Calculations on Ti2SiGe (space group Pmc21) (1 + 1 superlattice) with PBEsol+DMFT yield a Sommerfeld coefficient γ of 2.516 mJ/(mol K²). Calculations on IrCoCuAl (space group F-43m, cubic) with PBEsol+DMFT yield a Sommerfeld coefficient γ of 19.908 mJ/(mol K²). With PBEsol+DMFT, we obtain for SrPd2SnP (space group I4mm, tetragonal) ((001) biaxial strain, ε = -1.2%) a Sommerfeld coefficient γ of 4.120 mJ/(mol K²). With PBEsol+DMFT, we obtain for Ir3Ni3Cu (space group Cm, monoclinic) a Sommerfeld coefficient γ of 31.129 mJ/(mol K²). With PBEsol+DMFT, we obtain for Fe2Mn (space group C2/m, monoclinic) (uniaxial [010] strain of +3%, laterally clamped) a Sommerfeld coefficient γ of 29.493 mJ/(mol K²). With PBEsol+DMFT, we obtain for Ca2Ni4AgAs3 (space group P-4m2, tetragonal) a Sommerfeld coefficient γ of 19.24 mJ/(mol K²). Calculations on Mn3Pt (space group Pm-3n, cubic) with PBEsol+DMFT (remark: not the ground state) yield a Sommerfeld coefficient γ of 67.28 mJ/(mol K²). With PBEsol+DMFT, we obtain for the (100) surface of Co2B (space group I4/mcm) (7.4 Å film) a Sommerfeld coefficient γ of 50.43 mJ/(mol K²). Calculations on HfMoSi (space group Fmmm, orthorhombic) with PBEsol+DMFT yield a Sommerfeld coefficient γ of 4.671 mJ/(mol K²). Calculations on TaRhIrAl (space group Pmmm, orthorhombic) with PBEsol+DMFT yield a Sommerfeld coefficient γ of 6.892 mJ/(mol K²). Calculations on Ni3S (space group Cmcm) (+3% biaxial strain in the (001) plane) with PBEsol+DMFT yield a Sommerfeld coefficient γ of 15.372 mJ/(mol K²). Calculations on NbCu2Al (space group P4/mmm, tetragonal) with PBEsol+DMFT yield a Sommerfeld coefficient γ of 5.832 mJ/(mol K²). Calculations on Hf2Co6B (space group Fm-3m, cubic) ((001) biaxial strain, ε = -1.5%) with PBEsol+DMFT yield a Sommerfeld coefficient γ of 32.157 mJ/(mol K²). Calculations on Pt6Co5Si (space group Cmmm, orthorhombic) with PBEsol+DMFT yield a Sommerfeld coefficient γ of 283.7 mJ/(mol K²). With PBEsol+DMFT, we obtain for NiVO4 (space group C2/m, monoclinic) a Sommerfeld coefficient γ of 16.680 mJ/(mol K²). With PBEsol+DMFT, we obtain for HfZr2NbN4 (space group Pmmm) a Sommerfeld coefficient γ of 6.464 mJ/(mol K²).